V6GaSn (Pm-3) was studied in r2SCAN, where its states at Fermi level with spin-orbit coupling equals 0.83 per eV per atom.

Within v2-sregTM, PtPd7 (Cmmm) (under uniaxial strain of +3% in the [001] direction) is found to have a density of states within about 0.2 eV of the Fermi level of 2.062 states/eV per atom.

layered perovskite Sr2RuO4 (I4/mmm) was studied in vdW-DF-cx, where its formation energy equals -2.3 eV per atom.

Within r2SCAN, Pd5Cu2Si (Pbam) is found to have a field gradient Vzz (Cu) of 0.99 ×10²¹ V/m², a field gradient's asymmetry (Cu) of 0.08, a quadrupole coupling size (Cu) of 5.26 MHz, a highest NQR line (Cu) of 2.63 MHz, a field gradient Vzz (Si) of 2.23 ×10²¹ V/m² and a field gradient's asymmetry (Si) of 0.79.

Within r2SCAN, the F(O)-Va(Hf) complex in hafnon (HfSiO4) (remark: v_Hf(-4) may not be converged) is found to have a binding energy (positive if they attract) (F_O(+1) + v_Hf(-4) → F_O–v_Hf(-3)) of 2.48 eV.

Within r²SCAN+rVV10, InRuI6 (C2) is found to have a magnetisation of 0.040 T.

Within r2SCAN, Sc3CoRu2Sn3 (P-62m) is found to have a log moment slope with log volume of 1.92 and a hydrostatic bulk modulus of 126 GPa.

Within r²SCAN+rVV10, 2L-NiSe (remark: this method failed a lab check: work of separation) is found to have a work of separation of 0.477 J/m².

NH4MnCl3 (P21/c) was studied in r²SCAN+U+rVV10 shifted to the HSE06 gap, where its refractive index at long wavelengths equals 1.71, its electronic permittivity equals 2.93, its refractive index at 589 nm equals 1.74, its birefringence at long wavelengths equals 0.003, its birefringence at 589 nm equals 0.003 and its Abbe number equals 42.

LaRuRhGa2 (I-4m2) was studied in r2SCAN (remark: metallic, and in good metals electrons carry most of the heat), where its electronic thermal conductivity by Wiedemann Franz at 300 K equals 14 W/(m K), its bulk over shear modulus equals 2.87, its longitudinal sound speed equals 4.43 km/s, its transverse sound speed equals 2.16 km/s, its mean sound speed equals 2.43 km/s, its Debye temperature equals 272 K and its minimum lattice thermal conductivity equals 0.69 W/(m K).

Within r²SCAN+rVV10 shifted to the HSE06 gap, TiVAt6 (P-31m) is found to have a refractive index at 589 nm (across c) of 2.76 and a refractive index at 589 nm (along c) of 2.28.

Ba7Sb3O2 (I4/mmm) was studied in r²SCAN+rVV10, where its field gradient Vzz (O) equals 2.54 ×10²¹ V/m², its field gradient's asymmetry (O) equals 0.00, its quadrupole coupling size (O) equals 1.57 MHz and its highest NQR line (O) equals 0.472 MHz.

Li2NbS3 (P-1) was studied in HSE06, where its calculated band gap equals 1.1 eV.

P-type carriers in Ca3BN3 (P4/mmm) was studied in HSE06+SOC, where its highest power factor over relaxation time (300 K) equals 14 ×10¹⁰ W/(m K² s), its highest power factor over relaxation time (600 K) equals 28 ×10¹⁰ W/(m K² s) and its highest power factor over relaxation time (900 K) equals 40 ×10¹⁰ W/(m K² s).

Within r2SCAN, SrZnIrO5 (C2/c) is found to have a log moment slope with log volume of 0.55 and a hydrostatic bulk modulus of 81.8 GPa.

Within r²SCAN+SOC, K3BaCu7S6 (C2/m) (remark: The undoped crystal's own electrons and holes change the coefficient by 10 μV/K or more up to 10¹⁸ per cm³ at 300 K, up to 10¹⁹ at 600 K and up to 10²⁰ at 900 K, and the second set's often at heavier doping and lower temperature too. Those values, of which some even have their sign reversed, hang on the gap, and on giving electrons and holes the same relaxation time. r2SCAN usually makes a gap too narrow. HSE06 gives these bands a gap of 1.12 eV) is found to have a undoped Seebeck coefficient (best conducting, 300 K) of -227 μV/K, a undoped Seebeck coefficient (best conducting, 600 K) of -136 μV/K, a undoped Seebeck coefficient (best conducting, 900 K) of -107 μV/K, a undoped Seebeck coefficient (second, 300 K) of -222 μV/K, a undoped Seebeck coefficient (second, 600 K) of -129 μV/K and a undoped Seebeck coefficient (second, 900 K) of -100 μV/K.

CaSbF5 (C2/c) was studied in r2SCAN, where its formation energy equals -3.2 eV per atom.

Within PET-OMat-S (machine-learned potential), Cd3Zn2Se3S2 (Cm) is found to have a volume of 26 Å³ per atom.

Within r2SCAN, GaAl3P4 (P-43m) is found to have a band gap's slope at 300 K (by vibrations at a fixed lattice) of -0.33 meV/K, a band gap's zero point shift (by vibrations at a fixed lattice) of -93 meV and a band gap's shift at 300 K (by vibrations at a fixed lattice) of -153 meV.

The (221) surface of ZrGe (Pm-3m) was studied in r2SCAN (remark: perhaps lowered by a distortion), where its surface energy equals 0.3 J/m².

AgBi2SbO6 (R3) was studied in r2SCAN, where its spontaneous polarisation equals 96.5 μC/cm², its switching barrier upper bound equals 126 meV/atom, its polar well depth upper bound equals 8.8 meV/atom, its ideal switching field upper bound equals 55.4 MV/cm and its non-polar reference's energy above the crystal equals 8.8 meV/atom.

monolayer MoS2 on PdBi2 was studied in r²SCAN+rVV10, where its unrelaxed work of separation equals 0.375 J/m², its spacing equals 3.395 Å, its work function of the contact equals 3.806 eV and its change of vacuum level on adding the sheet equals 0.672 eV.

CdFe2F6 (P42/mnm) was studied in r²SCAN+U, where its volume equals 13 Å³ per atom.

Within r²SCAN+rVV10, the (110) surface of Cs2Te3 (Cmc21) is found to have a surface energy of 0.2 J/m².

Within r2SCAN, Y3As2S (Immm) is found to have a density of 5.28 g/cm³, an energy above competing phases of -5 meV/atom, a cohesive energy of 5.52 eV/atom and a states at Fermi level of 0.25 per eV per atom.

Within optPBE-vdW, TaCu3Al2 (P4/mmm) is found to have a lowest optical phonon at the zone centre (negative if imaginary) of 97.05 cm⁻¹.

HfTiS4 (P2/m) was studied in r²SCAN+SOC (remark: The undoped crystal's own electrons and holes change the coefficient by 10 μV/K or more up to 10¹⁹ per cm³ at 600 K and up to 10¹⁹ at 900 K, and the second set's often at heavier doping and lower temperature too. Those values hang on the gap, and on giving electrons and holes the same relaxation time. r2SCAN usually makes a gap too narrow. HSE06 gives these bands a gap of 1.08 eV), where its undoped conductivity over relaxation time (300 K) equals 0.00012 ×10¹⁸ per Ω m s, its undoped conductivity over relaxation time (600 K) equals 0.071 ×10¹⁸ per Ω m s and its undoped conductivity over relaxation time (900 K) equals 0.77 ×10¹⁸ per Ω m s.

In3GaP3Sb (Pm) was studied in r2SCAN, where its lattice constant a equals 7.303 Å, its lattice constant b equals 4.198 Å, its lattice constant c equals 7.340 Å, its density equals 4.921 g/cm³, its mean distance to the nearest neighbour equals 2.511 Å and its β of the conventional cell equals 109.5 °.

Within r2SCAN, GeP3 (Pmm2) is found to have an absorption of a small sphere in water (400 to 700 nm) of 8.5 μm²/μm³ and an absorption of a small sphere in water (700 to 1350 nm) of 1.9 μm²/μm³.

Within HSE06, Na4Cr3UO14 (P-1) is found to have a calculated band gap of 3.9 eV.

W2B (I4/mcm) (under uniaxial strain of +3% in the [100] direction) was studied in HSE06 (remark: without LO-TO splitting), where its highest zone-center phonon frequency equals 595 cm⁻¹.

Within r²SCAN+rVV10, K3Ce3US8 (R-3m) is found to have an electron mass (in the ab plane) of 4.7 m_e.